First-principles data

PBEsol gives B6N5As in Pmm2, No. 25 a cell volume (Z = 1) of 83.09 Å³ and a volume per atom of 6.925 Å³.